Simulation summary

## Sc₇Ga₃N₂ (space group Cmmm, orthorhombic), (1 1 0) face, top layer a half-occupied layer of Ga, then Sc and Ga
DFT (r2SCAN) results
work function: 3.49 eV

## Hg₂Zn₃Se₄Te (space group R3m, rhombohedral)
DFT-PBEsol results
remark: without LO-TO splitting
highest zone-center phonon: 226 cm-1

## CaPtSn₂ (space group P2₁/m, monoclinic)
DFT (r2SCAN) results
unscreened plasma energy of free electrons: 4.59 eV
least unscreened plasma energy over polarisations: 3.66 eV
lowest plasmon: 12.82 eV
sunlight absorbed by an opaque piece: 44 %
daylight through a 10 nm film: 30 %
width of hyperbolic range: 0.00 eV

## Li2Ba2Pb7(P4O13)2(P2O7)2 (space group P-1)
DFT (r2SCAN) results
hole mass (at 3° from a): 8.2 m_e
hole mass (at 12° from the normal to the ac plane): 13 m_e

## SrBi2Se4 (space group R-3m), at 600 K
r2SCAN+rVV10 results
frequency below which heat is carried (50%): 33 cm-1
frequency below which heat is carried (90%): 105 cm-1

## Rb₃Y(IO₃)₆ (space group P1̄, triclinic)
DFT (r2SCAN) results
nearest neighbours (I–O): 1.80 Å
nearest neighbours (Y–O): 2.20 Å
nearest neighbours (Rb–O): 2.81 Å

## Fd-3m LaPt2(110) on F-43m GaSb(110)
r2SCAN+rVV10 results
shortest distance across: 2.50 Å
interface dipole: -1.46 eV

## Cs₂WOF₅ (space group I4mm, tetragonal)
r2SCAN+U results
magnetisation: 0.060 T